Simulation summary

With PBEsol, harmonic, at constant volume, we obtain for hexagonal PrPtSb (P63mc, #186) a PBEsol harmonic phonon heat capacity CV at 298 K of 72.9 J/(mol K).
Calculations on tetragonal ordered InP0.75Sb0.25 (I-42m, #121) with GGA-PBEsol yield a min. optical phonon freq. at Γ (imag. as negative) of 53.09 cm^-1, a mean linear thermal expansivity at 300 K of 4.245 10⁻⁶/K, a Grüneisen parameter at 300 K of 0.539, a heat capacity at constant pressure (300 K) of 46.26 J/(mol K) and a S(298.15 K) of 71.32 J/(mol K).
Calculations on GaP with PET-OMAD-S (machine-learned potential) yield a mean linear thermal expansivity at 300 K of 4.700 10⁻⁶/K, a Grüneisen parameter at 300 K of 0.611, a heat capacity at constant pressure (300 K) of 44.02 J/(mol K) and a S(298.15 K) of 54.34 J/(mol K). In the lab, GaP (F-43m) shows a linear thermal expansion coefficient of 5.3 10⁻⁶/K (cubic), a Grüneisen parameter of 0.76 (high-temperature value, thermal expansion), a heat capacity of 44.11 J/(mol K) (298.15 K) and a standard entropy of 53.2 J/(mol K) (298 K).
Calculations on half-Heusler TiIrSb (F-43m) (element: Sb) with r2SCAN, harmonic yield an upper-to-lower edge frequency ratio of the lowest phonon band gap (r2SCAN, 1 if no gap) of 1.11, a DFT-r2SCAN zero point energy of 33.7 meV atom⁻¹, a r2SCAN vibrational entropy at 298 K of 93.9 J/(mol K), a CV(298 K) from r2SCAN harmonic phonons of 69.6 J/(mol K), an average vibrational frequency of Sb (r2SCAN) of 166 cm^-1 and a 1D u_rms(Sb) at 298 K (r2SCAN) of 0.062 Å.